DFT results

Formula, Symmetry, System, Theory, Result
triclinic C₁₄H₁₆Cl₂N₂O₆, No. 2, "+2.4% equibiaxial strain in (100), other strain components zero", DD-r2SCANH, computed smallest valence-to-conduction band gap at the same k-point 4.263 eV
Li3PuAs2, P-3m1, -, DFT-r2SCAN, volume per atom 18.2 Å^3/atom
ZnIn4Ga, I422, "(101) surface, ending in In over Ga", DFT-r2SCAN, work function φ 4.11 eV
MgY3Sn2, P4/mmm, -, PET-MAD-S 1.6 (machine-learned potential), softest optical mode frequency at q = 0 (negative if unstable) 63.82 cm-1
Sr2MgIn2, C2/m, -, DFT-r2SCAN, 4d-projected local density of states at the Fermi level per eV per strontium atom 0.70; 5s-projected local density of states at the Fermi level per eV per indium atom 0.031; 5p-projected local density of states at the Fermi level per eV per indium atom 1.17
monoclinic YVOSe₂, No. 12, -, DFT-HSE06, computed minimum direct band gap 0.53 eV
tetragonal GeTe₂, No. 122, -, r2SCAN and r2SCAN+rVV10, largest linear electro-optic coefficient 16.3 pm/V; maximum electro-optic figure of merit n³r 594 pm/V; highest n³r normalized by the relative permittivity in the field direction 39.1 pm/V
NaFeGe2O6, C2/c, -, r2SCAN+U, electric field gradient Vzz at Ge -6.22 ×10²¹ V/m²; η of the EFG at Ge 0.45; magnitude of e²qQ/h at the Ge site 29.5 MHz; highest-frequency Ge NQR line 4.83 MHz